crystal & symmetry & case & method & result \\
\hline
AgPt$_{2}$Si & C2/m & - & DFT-r2SCAN & D(E) averaged from about 0.2 eV below to about 0.2 eV above E$_{F}$ 0.302 states/eV per atom \\
HfPt$_{4}$ & I4/m & - & LAK & D(E) averaged from about 0.2 eV below to about 0.2 eV above E$_{F}$ 0.892 states/eV per atom \\
B1 InP & - & - & DFT-HSE06 & D(E) averaged from about 0.2 eV below to about 0.2 eV above E$_{F}$ 0.444 states/eV per atom; Fermi-surface average of v$_{F}$ 7.714 10⁵ m/s \\
V$_{2}$AlC MAX phase & - & uniaxial strain ε = +3% along [1$\bar{1}$00] & DFT-PBEsol & D(E) averaged from about 0.2 eV below to about 0.2 eV above E$_{F}$ 0.569 states/eV per atom; E$_{strain}$ 10.20 meV atom⁻¹; uniaxial stress (tension positive) 9.046 GPa \\